Formula	Symmetry	System	Functional	Strain perpendicular to the (0001) plane [%]
ordered Ga<sub>0.5</sub>Al<sub>0.5</sub>N	P3m1	+1% (0001) biaxial strain	DFT (PBEsol)	-0.514
NiAs-type IrSn	-	+1.6% (0001) biaxial strain	DFT (PBEsol)	-1.334
wurtzite AlN	-	-2.25% (0001) biaxial strain	DFT (PBEsol)	1.286
rhombohedral Sb	R-3m	+1% biaxial strain in the (0001) plane	DFT (PBEsol)	-1.012
ZnSiN<sub>2</sub>	R3m	-3% (0001) biaxial strain	DFT (PBEsol)	1.608
NiAs-type PdTe	-	-1.5% (0001) biaxial strain	DFT (PBEsol)	1.634